half-Heusler NbRuSb in F-43m, temperature: 300 | DFT-r2SCAN | fractional four-phonon contribution to the inverse lifetime of heat-carrying phonons at 300 K from Boltzmann transport theory at the r2SCAN level 4 % | r2SCAN BTE mean free path Λ50 at 50% thermal conductivity accumulation at 300 K 68.1 nm
half-Heusler TaFeSb, temperature: 300 | DFT-r2SCAN | fractional four-phonon contribution to the inverse lifetime of heat-carrying phonons at 300 K from Boltzmann transport theory at the r2SCAN level 3 % | r2SCAN BTE mean free path Λ50 at 50% thermal conductivity accumulation at 300 K 63.9 nm
Ta3Fe2OsSb3 in No. 119, temperature: 300 | DFT-r2SCAN | fractional four-phonon contribution to the inverse lifetime of heat-carrying phonons at 300 K from Boltzmann transport theory at the r2SCAN level 3 % | r2SCAN BTE mean free path Λ50 at 50% thermal conductivity accumulation at 300 K 54.0 nm
Ca3PdO4 in No. 12, temperature: 300 | r²SCAN+rVV10 | fractional four-phonon contribution to the inverse lifetime of heat-carrying phonons at 300 K from Boltzmann transport theory at the r2SCAN level 8 % | r2SCAN BTE mean free path Λ50 at 50% thermal conductivity accumulation at 300 K 23.7 nm
Al2UO6 in C2/m, temperature: 300 | DFT-r2SCAN | fractional four-phonon contribution to the inverse lifetime of heat-carrying phonons at 300 K from Boltzmann transport theory at the r2SCAN level 3 % | r2SCAN BTE mean free path Λ50 at 50% thermal conductivity accumulation at 300 K 52.5 nm
scheelite-type KTcO4 in I41/a, temperature: 300 | DFT-r2SCAN | fractional four-phonon contribution to the inverse lifetime of heat-carrying phonons at 300 K from Boltzmann transport theory at the r2SCAN level 24 %
Tl2Cu2HfTe4 in No. 21, temperature: 300 | r²SCAN+rVV10 | fractional four-phonon contribution to the inverse lifetime of heat-carrying phonons at 300 K from Boltzmann transport theory at the r2SCAN level 32 % | r2SCAN BTE mean free path Λ50 at 50% thermal conductivity accumulation at 300 K 3.0 nm
SrPtRh2O6 in Cmcm, temperature: 300 | DFT-r2SCAN | fractional four-phonon contribution to the inverse lifetime of heat-carrying phonons at 300 K from Boltzmann transport theory at the r2SCAN level 7 % | r2SCAN BTE mean free path Λ50 at 50% thermal conductivity accumulation at 300 K 57.4 nm